Computed values

- CaMg2AsP (space group P3m1): r²SCAN constant-volume specific heat capacity at 298 K 0.583 J/g·K
- MgNi4O8 (space group R-3m), transition: Néel: HSE06 fit to orders Curie–Weiss temperature Θ_CW from a spin-model fit to HSE06 energies of magnetic orders -25 K
- ordered ZrCuAgIn0.5Al0.5 (space group P-4m2, #115): optB88-vdW (remark: doubtful: it includes the strain energy of another functional's geometry) formation energy per atom -0.18 eV per atom
- SrPd6Si6 (space group Ibam, #72): r²SCAN (ρλ)_max (worst transport axis) 31.6 ×10⁻¹⁶ Ω m²
- Sr2LaTaN4 (space group Pmn21), holes: HSE06 + SOC Seebeck coefficient at 900 K and a carrier concentration of 1e+18 cm⁻³ 764 μV K⁻¹, Seebeck coefficient at 900 K and a carrier concentration of 1e+19 cm⁻³ 566 μV K⁻¹, Seebeck coefficient at 900 K and a carrier concentration of 1e+20 cm⁻³ 369 μV K⁻¹, Seebeck coefficient at 900 K and a carrier concentration of 1e+21 cm⁻³ 184 μV K⁻¹
- CuCoSnS4 (space group Imma): r²SCAN shifted to the HSE06 gap refractive index in the long-wavelength limit 3.32, high-frequency dielectric constant ε_∞ 11.0, index of refraction at 589 nm 4.06, birefringence in the long-wavelength limit 0.020, birefringence (λ = 589 nm) 0.392, photon energy hν at the 1 per micron onset of direct absorption 1.50 eV
- TiCoNiRh (space group Pmmm, #47): r²SCAN zz component of the Ti electric-field-gradient tensor in its principal axis system 0.64 ×10²¹ V/m², EFG asymmetry parameter η at the Ti site 0.58, absolute value of the nuclear quadrupole coupling constant of titanium 3.83 MHz, highest-frequency Ti NQR line 0.791 MHz, zz component of the Co electric-field-gradient tensor in its principal axis system 2.37 ×10²¹ V/m², EFG asymmetry parameter η at the Co site 0.21
- Ag3InAl2Se6 (space group I-4, #82), at 2 GPa: r²SCAN calculated lowest direct band-gap energy E_dir 1.319 eV
- Hf4ZnSn (space group P4/nmm, #129), 2 + 2 superlattice: r²SCAN ρ_calc 11.91 g/cm^3, mean distance to the closest neighbouring atom 3.002 Å, lattice parameter a 3.186 Å, c 24.67 Å, mean bond length at the Sn site for 14-fold coordination 3.361 Å, mean bond length at the Zn site for 14-fold coordination 3.112 Å
- CsZnBe3F9 (space group P-6c2, #188): HSE06 calculated electronic band gap 8.92 eV
- AgHg2AlS4 (space group I-42m, #121): r²SCAN shifted to the HSE06 gap refractive index in the long-wavelength limit 2.53, high-frequency dielectric constant ε_∞ 6.39, index of refraction at 589 nm 2.76, birefringence in the long-wavelength limit 0.004, birefringence (λ = 589 nm) 0.048, photon energy hν at the 1 per micron onset of direct absorption 1.66 eV
- Li5Cr2V3O10 (space group P-1, #2): r²SCAN+U energy separation to the next valence band of the same spin 0.00 eV
- palladium selenite (PdSeO3) (space group C2/m, #12), fluorine substituting for oxygen (F_O), site 8j at 0.22 0.31 0.71: r²SCAN+rVV10 with HSE06 band edges photoluminescence linewidth at 300 K for recombination of a valence-band hole with the defect in charge state 0 0.44 eV
- Sr6Ga5N (space group R-3c, #167), (10-14)-oriented surface, top layer Sr, then Sr and 2 Ga: r²SCAN average surface stress (f_xx + f_yy)/2 (positive in tension) 0.7 N/m
- thiospinel Co2MnS4: r²SCAN shifted to the HSE06 gap refractive index in the long-wavelength limit 3.26, high-frequency dielectric constant ε_∞ 10.6, index of refraction at 589 nm 3.96, photon energy hν at the 1 per micron onset of direct absorption 2.30 eV, calculated optical absorption onset relative to E_g 0.50 eV, photon energy hν at the 10 per micron onset of direct absorption 2.35 eV
- MnFe5Pt6 (space group Cmmm, #65): r²SCAN (ρλ)_max (worst transport axis) 15.4 ×10⁻¹⁶ Ω m²
- bismuth(III) telluride (Bi2Te3) (space group C2/m, #12): r²SCAN + SOC (remark: The undoped crystal's own electrons and holes change the coefficient by 10 μV/K or more up to 10¹⁹ per cm³ at 300 K, up to 10²⁰ at 600 K and up to 10²⁰ at 900 K, and the second set's often at heavier doping and lower temperature too. Those values, of which some even have their sign reversed, hang on the gap, and on giving electrons and holes the same relaxation time. r2SCAN usually makes a gap too narrow. HSE06 gives these bands a gap of 0.13 eV) Seebeck coefficient α at 300 K without doping -53 μV K⁻¹, Seebeck coefficient α at 600 K without doping -36 μV K⁻¹, Seebeck coefficient α at 900 K without doping -22 μV K⁻¹
- Be4As2Te (space group P42/nmc, #137): r²SCAN formation energy per atom -0.23 eV per atom
- C18H15BrO3 (space group P21, #4): r²SCAN+rVV10 zz component of the Br electric-field-gradient tensor in its principal axis system 75.7 ×10²¹ V/m², EFG asymmetry parameter η at the Br site 0.12, absolute value of the nuclear quadrupole coupling constant of bromine 565 MHz, highest-frequency Br NQR line 283 MHz
- tetragonal Mo2B (space group I4/mcm), (110) surface, ending in Mo over 2 B and, on the other side, ending in 2 Mo over Mo: r²SCAN averaged surface energy E_surf 3.48 J/m^2, mean direction-averaged surface stress (tensile positive) 3.1 N/m
- chalcopyrite CuGaSe2 (space group I-42d): r²SCAN ρ_calc 5.54 g/cm^3, energy relative to the most stable decomposition products -42 meV atom⁻¹, cohesive energy E_c 3.52 eV per atom; vs measured: density 5.56 g/cm³ (chalcopyrite), cohesive energy 3.456 eV per atom (heat of atomization)
- ordered HgSn0.5Si0.5P2 (space group I-4, #82): HSE06 cell volume per atom 23.1 Å3/atom
- Ag(111) contact to AlAsO4(0001): r²SCAN+rVV10 with HSE06 band edges (remark: this method failed a lab check: a barrier's change between two metals on one substrate) electron Schottky barrier 1.14 eV, hole Schottky barrier 5.09 eV
- K2Mn(SO4)F3 (space group P21/c, #14): r²SCAN+U bulk modulus B 33 GPa